First-principles data

Within HSE06+BSE, OCl2 (space group I41/amd) (at 2 GPa) is found to have a binding energy of the lowest direct exciton of 1.849 eV.
CaSeO4 (space group I-4) was studied in HSE06+BSE, where its binding energy of the lowest direct exciton equals 3.232 eV, its energy of the lowest bright exciton equals 4.748 eV and its refractive index at 589 nm with excitons equals 1.518.
C₂H₃AgClN (space group No. 11) was studied in HSE06+BSE, where its binding energy of the lowest direct exciton equals 1.139 eV, its energy of the lowest bright exciton equals 3.248 eV, its onset of strong absorption (10 per μm) equals 3.164 eV, its reflectance at 589 nm equals 11.11 % and its refractive index at 589 nm equals 2.000.
TiBaAs₂O₈ (space group No. 147) was studied in HSE06+BSE, where its binding energy of the lowest direct exciton equals 1.096 eV, its energy of the lowest bright exciton equals 4.159 eV and its refractive index at 589 nm with excitons equals 2.043.
Within HSE06+BSE, CsBrF2 (space group R-3m) (on the lattice of RbBrF2) is found to have a binding energy of the lowest direct exciton of 3.703 eV and an energy of the lowest bright exciton of 3.364 eV.
Within HSE06+BSE, VGaO₄ (space group No. 63) is found to have a binding energy of the lowest direct exciton of 1.103 eV, an energy of the lowest bright exciton of 3.956 eV and a refractive index at 589 nm with excitons of 2.151.
SiS₂ (space group No. 33) was studied in HSE06+BSE, where its binding energy of the lowest direct exciton equals 0.589 eV, its energy of the lowest bright exciton equals 3.845 eV and its refractive index at 589 nm with excitons equals 2.465.
ScOBr (space group No. 59) was studied in HSE06+BSE, where its binding energy of the lowest direct exciton equals 0.795 eV, its energy of the lowest bright exciton equals 4.147 eV and its refractive index at 589 nm with excitons equals 2.115.